Simulation summary

Crystal & Symmetry & Method & Remark & Result \\
\hline
Rh & Fm-3m & SCAN & - & conventional cell volume 53.93 Å³; number of atoms in the cell 4 \\
orthorhombic-I ZrO$_2$ & - & r2SCAN meta-GGA & - & unit-cell volume 271.6 Å³; number of atoms in the cell 24 \\
PdFeO$_2$ & R$\bar{3}$m & DFT (PBEsol) & doubtful & unit cell volume (hexagonal axes) 121.9 Å³; number of formula units Z 3 \\
MgMnTe$_2$ & P$\bar{4}$m2 & DFT-LDA & - & unit-cell volume (Z = 1) 119.9 Å³ \\
Ca$_4$IrO$_6$ & R$\bar{3}$c & r2SCAN meta-GGA & - & conventional cell volume (hexagonal axes, Z = 6) 839.5 Å³ \\
Nb₃K₂RbO₉ & P3m1 & HSE06 hybrid DFT & - & volume of the conventional unit cell (15 atoms) 198.0 Å³ \\
HfAu$_3$ & I4/mmm & HISS & - & unit-cell volume 143.9 Å³; number of atoms in the cell 8 \\
Y$_{16}$MnGa$_{15}$O$_{48}$ & P1 & r²SCANh & - & unit cell volume (Z = 1) 883.2 Å³ \\
LiCrVCl6 & Pnn2 & DFT (PBE) & - & unit cell volume 381.1 Å³; number of formula units Z 2 \\
Al$_5$P$_4$Sb & Imm2 & GFN1-xTB (tight binding) & - & unit cell volume (20 atoms) 439.0 Å³ \\
inverse Heusler Fe$_2$CoSi & F$\bar{4}$3m & PET-OMat-S (machine-learned potential) & - & volume of the unit cell 176.7 Å³; number of formula units Z 4 \\
Li$_2$HfZn$_3$ & P4/mmm & HSE06 hybrid DFT & - & unit cell volume (Z = 1) 95.60 Å³ \\
In$_5$AlAs$_6$ & P3m1 & PET-MAD-S 1.6+D3(BJ) (machine-learned potential) & - & volume of the conventional unit cell 324.6 Å³; number of atoms in the cell 12 \\
Pb$_2$ZnF$_6$ & I4/mmm & rVV10 & - & unit-cell volume 256.2 Å³; number of atoms in the cell 18; volume per atom 14.23 Å³ \\
NaTl-type LiCd & - & DFT (PBEsol) & - & unit cell volume (Z = 8) 288.8 Å³ \\
CuSnO$_2$ & P4mm & DFT-LDA & - & volume of the unit cell (Z = 1) 58.30 Å³; volume per atom 14.58 Å³ \\
TaTiWSi$_6$ & Fmm2 & DFT (PBEsol) & - & volume of the conventional unit cell 499.3 Å³; number of formula units Z 4 \\
hexagonal CrH & P63/mmc & r2SCAN meta-GGA & - & cell volume V 31.16 Å³; number of formula units Z 2 \\
Be$_4$Se$_3$S & Amm2 & GFN1-xTB (tight binding) & - & cell volume V 274.9 Å³; number of formula units Z 2 \\
Ca$_2$NI & P6$_3$/mmc & r2SCAN meta-GGA & - & volume of the conventional unit cell (8 atoms) 181.9 Å³; volume per atom 22.74 Å³ \\
Sm2Mn3Si5 & Ibam & DFT (PBE) & - & volume of the conventional unit cell (Z = 4) 635.6 Å³ \\
MnGeP$_2$ & I$\bar{4}$2d & revPBE+D3 & D3 may have made this false & cell volume V (Z = 4) 304.0 Å³ \\
VAu$_5$ & Cmmm & r2SCAN meta-GGA & - & conventional cell volume (Z = 2) 206.6 Å³ \\
Cu$_2$CrVO$_4$ & P2/m & r2SCAN meta-GGA & - & unit-cell volume (Z = 1) 87.84 Å³; volume per atom 10.98 Å³ \\
Y$_6$C$_3$Te$_2$ & C2/m & rev-vdW-DF2 & - & volume of the conventional unit cell 509.1 Å³; number of formula units Z 2; volume per atom 23.14 Å³ \\
C34H54Te2 & P-1 & HSE06+D3 & - & cell volume V (Z = 1) 778.2 Å³ \\
C19H12ClF3O3 & P-1 & r²SCAN+rVV10 & - & cell volume V (76 atoms) 785.1 Å³; volume per atom 10.33 Å³ \\
Mg$_2$CuSi$_2$ & P4/mbm & PET-OMAD-S (machine-learned potential) & - & unit cell volume 162.4 Å³; number of atoms in the cell 10 \\
NaLiSe$_2$ & P6$_3$/mmc & DFT (PBEsol) & - & unit cell volume 178.0 Å³; number of formula units Z 2 \\
TaMoC$_2$ & C2/m & DFT (PBEsol) & - & unit cell volume (Z = 6) 253.9 Å³; volume per atom 10.58 Å³ \\
NiAuTe4 & P2/m & r2SCAN meta-GGA & - & volume of the conventional unit cell 157.6 Å³; number of atoms in the cell 6 \\
Zr$_3$N$_3$TeF & Cmcm & r2SCAN meta-GGA & - & volume of the conventional unit cell 516.5 Å³; number of atoms in the cell 32 \\